With DFT-r2SCAN, we obtain for Mg2GeS4 (I-42m) a hole effective mass in the ab plane of 2.0 m0 and a hole effective mass along [001] of 5.7 m0.
Calculations on ZnCoCr4O8 (F-43m) (temperature: 300) with r2SCAN+U yield a 4-phonon to total scattering rate ratio τ_4ph⁻¹/τ_tot⁻¹ for heat-carrying modes (phonon BTE, r2SCAN+U, 300 K) of 4.0 % and a mean free path at which the normalized cumulative κ_ph reaches 0.5 at 300 K in r²SCAN+U BTE calculations of 236.9 nm.
Calculations on BaSrGaSbO6 (F-43m) with a learned potential, harmonic, on a structure that the potential relaxed and DFT didn't yield a lowest zone-center optical phonon frequency (MLIP, imaginary shown as negative) of 20 1/cm, a maximum phonon frequency at Γ from a machine-learned interatomic potential (no NAC) of 805 1/cm, a MLIP-predicted frequency of the softest cell-doubling mode (negative for an unstable mode) of 88 1/cm, a MLIP minimum phonon frequency ω_min (negative if imaginary, otherwise 0) of 0 1/cm, a maximum phonon frequency (machine-learning potential) of 805 1/cm and a MLIP-predicted mean phonon wavenumber of 319 1/cm.
Calculations on SrTiSi4N7 (P63mc) (u: 4.4, double counting: following, bands: pbesol, kelvin: 600) with PBEsol+DMFT at 600 K with U = 4.4 eV, paramagnetic yield a band gap of the paramagnetic state from DMFT of 0.7 eV, a largest persistent on-site moment along one axis in the paramagnetic DMFT solution of 0.90 μ_B and a maximum instantaneous local moment along a single axis (DMFT) of 1.39 μ_B.
With DFT-r2SCAN, we obtain for LaGd3S6 (P21/m) a hole eff. mass (4° from [10−1]) of 0.38 m0, a m*_h,b of 1.3 m0 and a hole eff. mass (5° from [101]) of 2.0 m0.
Calculations on Zr2Au3Zn5 (Cmc21) with DFT-r2SCAN yield an orbital-resolved DOS at E_F for Zr 4d (eV⁻¹ per Zr atom) of 1.16, an orbital-resolved DOS at E_F for Au 5d (eV⁻¹ per Au atom) of 0.073 and an orbital-resolved DOS at E_F for Zn 3d (eV⁻¹ per Zn atom) of 0.009.
With HSE06 + spin-orbit coupling, we obtain for electrons in AcOCl (P4/nmm) a peak relaxation-time-normalized power factor at 300 K of 3.1 ×10¹⁰ W/(m K² s), a peak relaxation-time-normalized power factor at 600 K of 8.5 ×10¹⁰ W/(m K² s) and a peak relaxation-time-normalized power factor at 900 K of 16 ×10¹⁰ W/(m K² s).
Calculations on CeCdSn2 (P4/mmm) with DFT-r2SCAN yield a ρλ product along the least favorable axis of 15.1 ×10⁻¹⁶ Ω m².
With DFT-r2SCAN, we obtain for Al2GeO (I-42d) a pressure coefficient of the highest-frequency mode of 7.5 cm-1/GPa, a Grüneisen parameter γ_i of the highest-wavenumber mode of 1.59, a minimum Grüneisen coefficient of vibrational modes with wavenumbers of at least 50 cm-1 of -3.0 and a bulk modulus (K) of 98 GPa.
With CHGNet 0.3.0 (machine-learned potential), we obtain for VCuN (P4/nmm) (at 12 GPa) a softest optical mode frequency at q = 0 (negative if unstable) of -76.10 1/cm.
With r2SCAN+rVV10, we obtain for C14H13AgF6N5P (P-1) a stiffness matrix element C24 of 0.4 GPa, a stiffness matrix element C25 of 1.4 GPa, a stiffness matrix element C26 of 2.2 GPa, a stiffness matrix element C34 of -1.9 GPa, a stiffness matrix element C35 of 13.4 GPa and a stiffness matrix element C36 of 2.8 GPa.
With r2SCAN+rVV10, we obtain for Im-3m Fe(110) on F-43m CdS(110) (remark: this method failed a lab check: work of separation) a W_sep of 2.02 J/m².
With r2SCAN+rVV10, we obtain for C6H4CuN2O10 (C2/c) a modulus of elasticity in shear of 13.7 GPa, a modulus of elasticity in tension of 35.1 GPa, a Poisson's ratio (μ) of 0.29, a ρ of 2.47 g/cc, a bulk modulus of elasticity of 23.2 GPa and an A^U of 3.1.
Calculations on Sr4SnS5 (I4) with DFT-HSE06 yield a theoretical smallest direct gap of 2.86 eV, a theoretical band gap with SOC of 2.57 eV and a theoretical spin-orbit-corrected direct band-gap energy of 2.82 eV.
With r2SCAN with HSE06 band edges, we obtain for Se vacancy in Cu2Al2Se3S (C2) (site 2a at 0 0.73 0) an unpaired-spin count for q = +2 of 0.00, an unpaired-spin count for q = 0 of 0.00, an unpaired-spin count for q = -1 of 1 and an unpaired-spin count for q = -2 of 0.00.
Calculations on CaBiSe2F (P4/nmm) with r2SCAN+rVV10 yield an electron band mass of 0.19 m0.
With DFT-r2SCAN, we obtain for SrCa3Hf4O12 (Pmc21) a theoretical bandgap of 5.0 eV.
With r2SCAN + spin-orbit coupling, we obtain for Rb2Sn2O3 (R-3m) an intrinsic electrical conductivity in the a direction divided by the relaxation time at 600 K of 1.1e-05 ×10¹⁸ per Ω m s, an intrinsic electrical conductivity in the a direction divided by the relaxation time at 900 K of 0.0013 ×10¹⁸ per Ω m s, an intrinsic c-axis conductivity normalised by the relaxation time τ at 600 K of 7.1e-06 ×10¹⁸ per Ω m s and an intrinsic c-axis conductivity normalised by the relaxation time τ at 900 K of 0.00089 ×10¹⁸ per Ω m s.
With DFT-r2SCAN, we obtain for Hg (Im-3m) a bare plasma frequency ω_pl of 4.96 eV, a Fermi-surface rms average of v_F of 11.7 ×10⁵ m/s and a ρ_0 × λ of 24.3 ×10⁻¹⁶ Ω m².
Calculations on the (111) surface plane of AlWCl8 (Cmcm) with DFT-r2SCAN yield a surface formation energy of 0.0 J/m².
With DFT-r2SCAN, we obtain for La2Pt6CuB (R-3m) a 3d-projected electron count per Cu site in the occupied bands of 9.7, an E_F-referenced center of mass of the occupied Cu 3d partial DOS of -2.50 eV, a 2p-projected electron count per B site in the occupied bands of 2.6 and an E_F-referenced center of mass of the occupied B 2p partial DOS of -5.14 eV.
Calculations on KLiFeCl4 (P21) with DFT-HSE06 yield a theoretical bandgap of 3.9 eV.
With DFT-r2SCAN, we obtain for ordered Pt2Ge0.5Si0.5 (P4/mmm) a 5d-projected electron count per Pt site in the occupied bands of 9.0, an E_F-referenced center of mass of the occupied Pt 5d partial DOS of -4.06 eV, a 4s-projected electron count per Ge site in the occupied bands of 1.4, an E_F-referenced center of mass of the occupied Ge 4s partial DOS of -10.16 eV, a 4p-projected electron count per Ge site in the occupied bands of 2.8 and an E_F-referenced center of mass of the occupied Ge 4p partial DOS of -5.21 eV.
With r2SCAN+rVV10 with HSE06 band edges, we obtain for the Zn(0001)–Si-terminated La2SiO5(010) (X1 oxyorthosilicate structure) interface a φ_Bn of 2.07 eV.
Calculations on NiSc2S4 (Imma) with DFT-r2SCAN yield a theoretical bandgap of 0.3 eV.
Calculations on SbO(PO4) (P4/n) with r2SCAN+rVV10 yield a ρ of 5.08 g/cc, an energy above the lowest-energy combination of other phases of 29 meV atom⁻¹ and a cohesive energy E_c of 4.90 eV atom⁻¹.
With r2SCAN+rVV10, we obtain for HgZnS2 (Cm) a theoretical smallest direct gap of 0.892 eV.
With r2SCAN+rVV10, we obtain for RbCeHgSe3 (Cmcm) an average Bader charge of Rb of 0.82 e, an average Bader charge of Ce of 1.81 e, an average Bader charge of Hg of 0.22 e and an average Bader charge of Se of -0.95 e.
With DFT-r2SCAN, we obtain for Sr2RuCuN (P4/mmm) a DOS at the Fermi level of 0.36 per eV per atom.
With r2SCAN+U, we obtain for the (111) surface of Ba2CoWO6 (Fm-3m) (ending in half a plane of Co over BaO3) an E_SS − E_V (filled surface states) of 0.13 eV, an empty surface state depth below E_C of 0.25 eV and a scalar surface stress ½ Tr f (positive if tensile) of -0.7 N/m.
Calculations on KNa2TlBrCl3 (Pm) ((001) in-plane biaxial strain of +3%, no out-of-plane cell relaxation) with DFT-r2SCAN (remark: without LO-TO splitting) yield a highest phonon wavenumber at q = 0 (without LO–TO splitting) of 159 1/cm.
Calculations on an orthorhombic Cu3Ge(100)/rhombohedral LaAlO3(0001) stack with r2SCAN+rVV10 (remark: this method failed a lab check: work of separation) yield a W_sep of 0.800 J/m².